1. Na₂CdMnBr₆ (space group R3): r2SCAN+U+rVV10 shifted to the HSE06 gap direct absorption onset at α = 1 μm⁻¹ 4.03 eV, theoretical excess of the optical onset over the energy gap 0.54 eV, direct absorption onset at α = 10 μm⁻¹ 4.35 eV, optical absorption coefficient for vertical transitions at a wavelength of 589 nm 0.00 per μm, ideal solar cell efficiency for a 0.5 μm thick absorber with direct absorption only 0.1 %